DFT results

formula  symmetry  case  method  remark  result  lab value
cubic PuGe3  Pm-3m  -  r2SCAN  -  Im ε_inter at ħω = 3 eV 17; Im ε_inter at ħω = 5 eV 8.4  -
orthorhombic Ce3RuSn6  Cmcm  -  r2SCAN  -  largest local spin moment inside an integration sphere 1.02 μB  -
monoclinic LiLa2RuO6  P21/c  -  r2SCAN  -  T_CW -102 K  Curie-Weiss temperature = -170 K (double perovskite)
tetragonal LaAgPF  P4/nmm  -  r2SCAN  -  theoretical band gap E_g 0.23 eV  -
orthorhombic Ta2Ru5Rh  Pbam  -  r2SCAN  -  CIELAB lightness L* 79; CIELAB a* 5; CIE b* -8; C* (CIELAB color) 10  -
wurtzite MgTe  -  -  r2SCAN  -  bulk modulus B_0 37 GPa  -
tetragonal BaLaAu2  P4/mmm  -  r2SCAN  -  worst-axis ρ_0λ 14.1 ×10⁻¹⁶ Ω m²  -
orthorhombic GaAlBAs3  Imm2  neutral Va_As (next to 2 Al and 2 Ga), 54-atom supercell, referenced to the pure elements  PBEsol  doubtful  formation energy 1.83 eV  -
Nb2CSb MAX phase  -  -  r2SCAN  -  formation energy per atom -0.48 eV/atom  -
tetragonal Li3AgSc8Ni4  I4/mmm  -  r2SCAN  -  formation energy per atom -0.24 eV/atom  -
rhombohedral BaMnMo2O8  R-3  -  r²SCAN+U shifted to the HSE06 gap  -  ordinary index n_o at 589 nm (E ⊥ c) 2.12; refractive index n_c at 589 nm 2.05  -
orthorhombic Ta6CrRu5  Cmmm  -  r2SCAN  -  Drude plasma energy ħΩ_p 3.92 eV; root-mean-square Fermi velocity 3.21 ×10⁵ m/s; bulk resistivity × electron mean free path 11.8 ×10⁻¹⁶ Ω m²; minimum unscreened plasma frequency 3.19 eV; highest plasma frequency ω_p in any direction 4.49 eV; electrical resistivity times electron mean free path (ρ·λ) for transport along the best axis 9.03 ×10⁻¹⁶ Ω m²  -
cubic Sr2AlSbO6  Fm-3m  electrons as charge carriers  HSE06 with spin–orbit coupling  -  thermoelectric power (TEP) at 600 K with doping of 1e+18 per cubic centimetre -437 uV/K; thermoelectric power (TEP) at 600 K with doping of 1e+19 per cubic centimetre -244 uV/K; thermoelectric power (TEP) at 600 K with doping of 1e+20 per cubic centimetre -88 uV/K  -
orthorhombic HfNb2Mo  Immm  -  r2SCAN  -  elastic stiffness C44 80.4 GPa; elastic stiffness C55 69.3 GPa; elastic stiffness C66 27.8 GPa  -
tetragonal BeNaAgSiSe4  I-4  -2.4% strain applied along the [110] axis  r2SCAN  without LO-TO splitting  ω_max(Γ) 492 cm-1  -
cubic V2WRu  Fm-3m  -  r2SCAN  -  formation energy per atom -0.24 eV/atom  -
monoclinic Sc(OH)2Cl  P21/m  -  r²SCAN+rVV10  -  absolute value of eQV_zz/h at the chlorine nucleus 13.0 MHz; highest Cl NQR frequency 6.97 MHz  -
orthorhombic AgBiSbS4  Imma  -  r²SCAN+rVV10  -  optical absorption per unit volume of a small spherical particle in water between 400 and 700 nm 4.4 μm²/μm³; optical absorption per unit volume of a small spherical particle in water between 700 and 1350 nm 1.6 μm²/μm³  -
tetragonal NiIn2  P4/mmm  -  PET-OMat-S (machine-learned potential)  -  single-crystal elastic constant C44 20.70 GPa; Poisson's ratio (Hill) 0.319; v_L (polycrystal) 3.806 km/s; S-wave velocity of the polycrystalline material 1.961 km/s; Debye temperature from elastic constants 240.0 K  -
hexagonal ZrO  P-62m  -  HSE06 with spin–orbit coupling  -  intrinsic σ/τ at room temperature 4.2 ×10¹⁸ per Ω m s; intrinsic σ/τ at 600 K 6.1 ×10¹⁸ per Ω m s; intrinsic σ/τ at 900 K 8.3 ×10¹⁸ per Ω m s  -
non-crystalline Al–Si–O (24.7 at.% Al, 12.7 at.% Si and 62.5 at.% O)  -  -  r²SCAN+rVV10  a learned potential made the glass  mean Born effective charge of aluminum 2.77 e; mean Born effective charge of oxygen -1.74 e; mean Born effective charge of silicon 3.17 e  -
amorphous TbN0.39O0.91/4H-SiC interface  -  -  r²SCAN with hybrid band edges  a learned potential made the glass; this method failed a lab check: barrier for electrons; 4f levels left out  conduction-band offset (TbN0.39O0.91 minus 4H-SiC) -0.164 eV  -
orthorhombic SnSbO4  Cmmm  -  r²SCAN shifted to the HSE06 gap  -  n (E ∥ a, λ = 589 nm) 2.50; n (E ∥ b, λ = 589 nm) 3.69; refractive index n_c at 589 nm 4.13  -
C7H14ClN10NdO6  P-1  -  r²SCAN+rVV10  4f levels left out  E_above_hull 209 meV atom⁻¹; ρ 2.29 g cm⁻³  -